Calculated properties

Ba2HgS5 (barium mercury sulfide) [Pnma] by revPBE+D3 => formation energy -1.26 eV per atom
CsPTeO5 [P-1] by r2SCAN => electrons per atom (filled shells, Te 5p) 1.9, band centre from the valence band top (filled shells, Te 5p) -4.54 eV, electrons per atom (filled shells, O 2p) 5.0, band centre from the valence band top (filled shells, O 2p) -2.70 eV
face-centered cubic Ag (110) on top of cubic Li2S (110), lattice match 3 by r²SCAN+rVV10 => shortest distance across 2.63 Å, interface dipole 1.02 eV
LaIrO3 (lanthanum iridium oxide) [Pnma], electron carriers by HSE06 + spin-orbit coupling => Seebeck coefficient at 900 K (doping 1e+18 per cm³) -801 μV/K, Seebeck coefficient at 900 K (doping 1e+19 per cm³) -603 μV/K, Seebeck coefficient at 900 K (doping 1e+20 per cm³) -406 μV/K, Seebeck coefficient at 900 K (doping 1e+21 per cm³) -219 μV/K
B1 ytterbium telluride by r²SCAN+D4 => bulk modulus 43 GPa; vs observed: bulk modulus = 46 GPa
BaSr2O3 (barium strontium oxide) [C2/m] by PBEsol => formation energy -2.72 eV per atom
Ca2CmNbO6 [Pc] by r2SCAN => formation energy -3.31 eV per atom
La5As4Te [Immm] by r²SCAN+rVV10 => daylight through a 10 nm film 46 %, width of hyperbolic range 0.00 eV, mean interband ε2 from 800 to 2500 nm 0.89
Zr2Ni2GeSi [P4mm] by r²SCAN-L => density of states within about 0.2 eV of the Fermi level 0.539 states/eV per atom
intermetallic HfRuPdGa [I-4m2] by r2SCAN => formation energy -0.69 eV per atom
intermetallic CrNiPd3 [C2/c] by r2SCAN => calculated band gap 0.00 eV
intermetallic LaTi2Pt2 [I4/mmm] by r2SCAN => shear modulus 39.2 GPa, Young's modulus 107 GPa, Poisson ratio 0.36, density 10 g/cm³, hydrostatic bulk modulus 127 GPa, universal anisotropy index 0.25
Ca3Mg2Cu2P4 (calcium magnesium copper phosphide) [P-3m1] by r2SCAN => strongest infrared line 210 cm-1, strongest infrared line's intensity 1628 km/mol, total infrared intensity 5179 km/mol, highest polar longitudinal frequency 389 cm-1
R-3m Ti8C5(01-12) on Fm-3m GeTe(100) by r²SCAN+rVV10 with HSE06 band edges (remark: this method failed a lab check: a barrier's change between two metals on one substrate) => electron barrier 0.32 eV, hole barrier -0.04 eV
Zn2SnGeN4 [I-4] by r2SCAN => highest phonon frequency 756 cm-1, highest longitudinal phonon frequency at gamma 756 cm-1, mean phonon frequency 386 cm-1, Debye temperature of the mean phonon frequency 740 K, widest phonon gap 118 cm-1, zero point energy 71.7 meV/atom
Sr3InGaSi2 (strontium indium gallium silicide) [Imm2] by r2SCAN => states at the Fermi level 0.27 per eV per atom